Computed values

PBEsol predicts that Al2Pt2Mg in Pmmn has a unit cell volume (10 atoms) of 165.0 Å³. PET-OMAD-S (machine-learned potential) predicts that SnSiGe2 in Cm has a unit-cell volume of 590.5 Å³ and a number of atoms in the cell of 24. PBEsol gives zeta′-GaAg2 a conventional cell volume of 146.3 Å³ and a number of formula units Z of 3. r2SCAN predicts that WYBa2O6 in Fm-3m has a unit-cell volume (40 atoms) of 593.2 Å³ and a volume per atom of 14.83 Å³. HSE06 gives YKS2 in R-3m a unit cell volume (hexagonal axes, Z = 3) of 310.7 Å³ and a volume per atom of 25.89 Å³. r2SCAN+rVV10 predicts that Ga3In2Cu3P2S6 in I-43m has a cell volume (64 atoms) of 1287 Å³. HSE06+D3 gives PoBiBr in P3m1 a conventional cell volume of 107.6 Å³ and a number of atoms in the cell of 3. r2SCAN+rVV10 gives HfSn3O8 in C2/m a unit cell volume of 291.4 Å³, a number of formula units Z of 2 and a volume per atom of 12.14 Å³. LDA gives RbLiAuBr4 in Pmmm a volume of the unit cell (7 atoms) of 197.1 Å³. vdW-DF2 predicts that beta-FeB in Pnma has a volume of the conventional unit cell of 66.72 Å³ and a number of formula units Z of 4. r2SCAN+rVV10 predicts that Al2Mg2Po5 in P-3m1 has a unit cell volume of 293.7 Å³ and a number of atoms in the cell of 9. HSE06 predicts that Hg2MgSTeSe in P1 has a unit cell volume (6 atoms) of 174.3 Å³. r2SCAN+rVV10 predicts that Rb2GeTeO6 in P-31c has a volume of the unit cell (20 atoms) of 303.0 Å³. PET-OMat-S (machine-learned potential) gives TaNb5C3N3 in P3m1 a cell volume V of 136.8 Å³ and a number of atoms in the cell of 12. r2SCAN predicts that Tl4BO3Cl in Amm2 has a unit cell volume of 455.4 Å³, a number of atoms in the cell of 18 and a volume per atom of 25.30 Å³. PET-MAD-S 1.6 (machine-learned potential) gives MgAgCu in P4/nmm a volume of the unit cell of 94.98 Å³ and a number of formula units Z of 2. r2SCAN+D4 predicts that platinum disulfide (PtS2) in R-3m has a cell volume (hexagonal axes) of 179.8 Å³ and a number of formula units Z of 3. r2SCAN predicts that Zn2HgSSe2 in P1 has a volume of the unit cell of 141.5 Å³, a number of atoms in the cell of 6 and a volume per atom of 23.58 Å³. r2SCAN predicts that BiCo5Y12 in Immm has a cell volume V (36 atoms) of 904.7 Å³. HSE06+D3 gives hafnium diselenide (HfSe2) in P-3m1 a unit-cell volume (Z = 1) of 71.28 Å³. PET-OMat-S (machine-learned potential) predicts that Co6FeHf2 in C2/m has a volume of the unit cell of 230.4 Å³ and a number of formula units Z of 2. r2SCAN+rVV10 gives Ta4Sc2O2Se11 in P-1 a volume of the conventional unit cell (Z = 1) of 440.8 Å³. r2SCAN predicts that Fe2SiB2 in I4/mmm has a unit cell volume of 85.70 Å³, a number of atoms in the cell of 10 and a volume per atom of 8.570 Å³. HSE06 predicts that BiPbHg2Sr2 in P3m1 has a unit cell volume (Z = 1) of 195.1 Å³.